DFT results

r2SCAN+rVV10 predicts that orthorhombic YGeSb (space group No. 63) has a crystal density of 6.57 g cm⁻³, an energy of cohesion of 4.55 eV/atom and a density of states at the Fermi level of 0.257 per eV per atom.